Computed values

Task: estimate the HSE06 hybrid DFT result for Mg2SrN2 [P-3m1, No. 164].
Answer: theoretical smallest direct gap 2.925 eV